Computed values

Task: estimate the MACE-MPA-0 (machine-learned potential) result for Hg₂S₂SeTe₃Zn₄ (space group Cm, no. 8).
Answer: unit-cell volume (Z = 2) 667.0 Å³

Q: What does SevenNet-l3i5+D3(BJ) (machine-learned potential) give for AsGeNa (space group R3m, no. 160)?
A: The conventional cell volume (hexagonal axes) is 204.9 Å³ and the number of formula units Z is 3.